Simulation summary

## Ni2In-type barium difluoride, at 8 GPa
WC results
reciprocal of the direction-averaged inverse hole effective mass: 2.026 mₑ
median optical transition energy: 12.75 eV

## cubic sodium silver aluminum fluoride (NaAg2AlF6) [Fm-3m]
DFT (r2SCAN) results
remark: doubtful
reciprocal of the direction-averaged inverse hole effective mass: 3.505 mₑ

## HfPtSi [F-43m]
SCAN+rVV10 results
reciprocal of the direction-averaged inverse hole effective mass: 0.544 mₑ

## hexagonal palladium(IV) oxide (PdO2) [P63mc]
rMGGAC results
remark: doubtful
reciprocal of the direction-averaged inverse hole effective mass: 3.925 mₑ

## tetragonal H2SSr2 [I4/mmm]
DFT-PBEsol results
remark: doubtful
reciprocal of the direction-averaged inverse hole effective mass: 1.285 mₑ

## tetragonal AgAs2Sc3Se2 [P-4m2]
DFT (r2SCAN) results
reciprocal of the direction-averaged inverse hole effective mass: 1.023 mₑ

## monoclinic magnesium bismuth oxide (MgBi2O4) [C2/m]
DFT (LDA) results
remark: doubtful
reciprocal of the direction-averaged inverse hole effective mass: 0.922 mₑ

## monoclinic GeN8Si4Sn [Pm], +1% uniaxial strain along [100]
DFT-PBEsol results
remark: doubtful
reciprocal of the direction-averaged inverse hole effective mass: 1.401 mₑ

## trigonal Mg6S2SeTe3 [P31m], +0.5% biaxial strain in the (0001) plane
TASK results
remark: doubtful
reciprocal of the direction-averaged inverse hole effective mass: 0.597 mₑ

## CsIO3 [R3m], -2.4% biaxial strain in the (0001) plane
mBJ results
reciprocal of the direction-averaged inverse hole effective mass: 0.901 mₑ

## trigonal BaO8P2Ti [P-3m1]
hybrid DFT (HSE06) results
remark: doubtful
reciprocal of the direction-averaged inverse hole effective mass: 1.922 mₑ

## orthorhombic yttrium scandium aluminum nitride (Y2ScAlN4) [Cmmm]
DFT-PBEsol results
reciprocal of the direction-averaged inverse hole effective mass: 0.304 mₑ
arithmetic mean of the Voigt and Reuss shear moduli: 120.3 GPa
isotropic Young's modulus in the Voigt–Reuss–Hill (VRH) scheme: 294.8 GPa
isotropic Poisson ratio (VRH): 0.226
polycrystalline longitudinal sound velocity: 8.144 km s⁻¹